DFT results

crystal & space group & case & method & remark & result \\
\hline
Cd3Mg2Se3Te2 & R3m & at 4 GPa & r²SCAN & - & lattice parameter a 3.992 angstrom; lattice constant c 49.47 angstrom; theoretical density 6.405 g/cm^3; average nearest-neighbor distance 2.806 angstrom; ⟨d$_{NN}$⟩ (Mg site, 6-fold coordination) 2.777 angstrom \\
ordered Mg$_{0.5}$Zn$_{0.5}$O & P3m1, trigonal & - & r²SCAN & - & single-crystal elastic constant C11 185 GPa; single-crystal elastic constant C12 122 GPa; single-crystal elastic constant C13 77.8 GPa; single-crystal elastic constant C33 318 GPa; single-crystal elastic constant C44 31.9 GPa; single-crystal elastic constant C14 -6.2 GPa \\
LaY$_2$P$_3$ & P$\bar{3}$m1, trigonal & - & r²SCAN & metallic, and in good metals electrons carry most of the heat & bulk-to-shear modulus ratio 1.49; v$_l$ 5.89 km s⁻¹; v$_t$ 3.51 km s⁻¹; Debye-averaged speed of sound 3.89 km s⁻¹; characteristic Debye temperature Θ 398 K; minimum lattice thermal conductivity 0.85 W m⁻¹ K⁻¹ \\
Ti$_2$Co$_2$SiGe & Pmc2$_1$, orthorhombic & Pmc21 atomic arrangement with 67% mixed pairs & PET-OMat-S (machine-learned potential) & - & E − E(Pmc21 order, 25% unlike pairs) -1.619 meV/atom \\
SrBi2Nb2O9 & Cmc21 & - & r²SCAN & - & centre of the most intense infrared absorption band 207 cm-1; intensity of the strongest infrared line 3382 km/mol; total infrared absorption intensity 23432 km/mol; ω$_{LO}$,max 885 cm-1 \\
BaCu$_2$Zn$_3$ & Cmcm, orthorhombic & - & r²SCAN & - & product of resistivity and electron mean free path along the least favourable axis 19.0 ×10⁻¹⁶ Ω m² \\
TiAl$_2$ & Cmmm, orthorhombic & Co$_{Al}$ (site 3 of 3), 1 out of 24 & HISS & - & electronic density of states near the Fermi level (within about 0.4 eV) 0.344 states/eV per atom \\
Sb2S2Se & R-3m & -2.25% biaxial strain in the (0001) plane, other dimensions held & rVV10 & - & lowest Γ-point phonon frequency excluding acoustic modes (imaginary reported as negative) 55.53 cm-1 \\
Y$_2$Co$_2$Ga & P4/mbm, tetragonal & neutral V$_{Ga}$, 30 atoms per supercell & BEEF-vdW & - & electronic density of states near the Fermi level (within about 0.4 eV) 1.038 states/eV per atom; spin polarisation near the Fermi level -20.17 %; net spin magnetic moment per cell 4.195 μB; largest local magnetic moment (spin contribution) 0.681 μB \\
Ti2FeRu4RhB2 & P2/m & - & r²SCAN & - & principal component of the electric field gradient at the rhodium site 4.95 ×10²¹ V/m²; electric field gradient asymmetry η at the rhodium nucleus 0.52 \\
ordered Ba$_{0.5}$Sr$_{2.5}$Au$_2$ & C2/m, monoclinic & - & r²SCAN & - & single-crystal elastic constant C46 6.8 GPa \\
BaSnAsO & P63mc & - & r2SCAN+rVV10 & - & principal component of the electric field gradient at the arsenic site -23.2 ×10²¹ V/m²; electric field gradient asymmetry η at the arsenic nucleus 0.00; As quadrupolar coupling constant C$_Q$ (absolute value) 174 MHz; As NQR frequency ν$_{NQR}$ (highest line) 87.2 MHz; principal component of the electric field gradient at the oxygen site 7.33 ×10²¹ V/m²; electric field gradient asymmetry η at the oxygen nucleus 0.00 \\